Calculated properties

With r2SCAN+U, we obtain for Li4Ag3Fe2Cr3O16 (space group Cm) a unit cell volume of 619.9 Å³, a number of formula units Z of 2 and a volume per atom of 11.07 Å³.

Calculations on YLiSTe (space group R-3m) with DFT (LDA) yield a unit cell volume (hexagonal axes, Z = 6) of 564.5 Å³ and a volume per atom of 23.52 Å³.

Calculations on Cs2K3NaO2Te (space group P-4m2) with DFT-PBEsol yield a unit cell volume (9 atoms) of 312.8 Å³ and a volume per atom of 34.75 Å³.

With DFT-PBE, we obtain for Sr2S (space group P-3m1) a unit cell volume of 111.9 Å³, a number of formula units Z of 1 and a volume per atom of 37.29 Å³.

Calculations on InGa6P5As2 (space group R3m) with PET-OMat-S (machine-learned potential) yield a unit cell volume (hexagonal axes) of 942.5 Å³ and a number of atoms in the cell of 42.

With PBE0, we obtain for Ca4LaO(BO3)3 (space group Cm) a unit cell volume of 466.6 Å³, a number of atoms in the cell of 36 and a volume per atom of 12.96 Å³.

With r2SCANh, we obtain for ZnGeTe2 (space group I-42d) a unit cell volume of 529.0 Å³ and a number of atoms in the cell of 16.

Calculations on AcNiO2 (space group P4/mmm) with DFT (r2SCAN) yield a unit cell volume (4 atoms) of 56.92 Å³.

With DFT (r2SCAN), we obtain for YNiC (space group P42/mmc) a unit cell volume of 90.60 Å³ and a number of formula units Z of 2.

Calculations on Mg4Ta2Se9 (space group P-3c1) with DFT-PBEsol yield a unit cell volume of 683.0 Å³ and a number of formula units Z of 2.

Calculations on Cs2AgBiCl6 double perovskite (space group Fm-3m) with AM05 yield a unit cell volume of 1259 Å³ and a number of atoms in the cell of 40.

With DFT (r2SCAN), we obtain for Ti3N (space group P42/mnm) a unit cell volume (16 atoms) of 222.4 Å³ and a volume per atom of 13.90 Å³.

Calculations on LiBa4AsSe3 (space group P3m1) with DFT (r2SCAN) yield a unit cell volume (9 atoms) of 302.0 Å³ and a volume per atom of 33.56 Å³.

Calculations on Ir2Sb2SeS (space group P21) with DFT-PBEsol yield a unit cell volume of 227.7 Å³ and a number of formula units Z of 2.

With SevenNet-0+D3(BJ) (machine-learned potential), we obtain for Cu2Al2SiGeSe8 (space group C2) a unit cell volume of 636.7 Å³ and a number of formula units Z of 2.

Calculations on RhNi (space group R-3m) with WC yield a unit cell volume (hexagonal axes) of 73.76 Å³, a number of formula units Z of 3 and a volume per atom of 12.29 Å³.

With optB88-vdW, we obtain for GeBi4Te7 (space group P-3m1) a unit cell volume (12 atoms) of 422.5 Å³.

Calculations on RbNaGe2O5 (space group P21) with hybrid DFT (HSE06) yield a unit cell volume of 301.5 Å³ and a number of formula units Z of 2.

With hybrid DFT (HSE06), we obtain for Zr3In2Ga (space group P4/mmm) a unit cell volume of 124.5 Å³ and a number of formula units Z of 1.

With PET-MAD-S 1.6+D3(BJ) (machine-learned potential), we obtain for C16H12N8Se2 (space group P-1) a unit cell volume (38 atoms) of 400.8 Å³ and a volume per atom of 10.55 Å³.

Calculations on AlAuOSe (space group Cmme) with MACE-MPA-0 (machine-learned potential) yield a unit cell volume of 260.9 Å³ and a number of atoms in the cell of 16.

Calculations on Sn2SiSe4 (space group Pc) with DFT (r2SCAN) yield a unit cell volume (Z = 4) of 865.5 Å³.

Calculations on hcp Tc (space group P63/mmc) with r2SCAN+D3 yield a unit cell volume (2 atoms) of 28.10 Å³.

Calculations on SiWO5 (space group I4mm) with DFT-PBE yield a unit cell volume of 211.1 Å³ and a number of atoms in the cell of 14.

With EAM (force field), we obtain for PdCo2Ni (space group P21/m) a unit cell volume of 97.63 Å³ and a number of formula units Z of 2.

With r2SCAN+D3(BJ), we obtain for Bi2Y2Te3S3 (space group Pm) a unit cell volume of 301.3 Å³ and a number of atoms in the cell of 10.

With DFT-PBEsol, we obtain for HfWC2 (space group P4/mmm) a unit cell volume (Z = 1) of 44.24 Å³.

Calculations on Au4Al (space group Cmmm) with DFT (r2SCAN) yield a unit cell volume (10 atoms) of 180.9 Å³.

With DFT-PBEsol, we obtain for BiTe2 (space group P-3m1) a unit cell volume (Z = 1) of 97.50 Å³.

Calculations on Mg3ZnS4 (space group P4/mmm) with MACE-MPA-0 (machine-learned potential) yield a unit cell volume (8 atoms) of 139.7 Å³ and a volume per atom of 17.46 Å³.

Calculations on Y4MgAg5 (space group P4/mmm) with DFT (r2SCAN) yield a unit cell volume of 228.0 Å³ and a number of formula units Z of 1.

Calculations on KF (space group Fm-3m) with DFT-PBEsol yield a unit cell volume of 149.5 Å³ and a number of atoms in the cell of 8.